Calculated properties

Crystal, Symmetry, Case, Functional, Maximum distance from O to its first-shell neighbors [Å], Strain perpendicular to the (001) plane [%]
Sn₂O₃, C2/m, "biaxial ε_∥ = +2%, (001) plane", r2SCAN+D3(BJ), 2.117, -0.669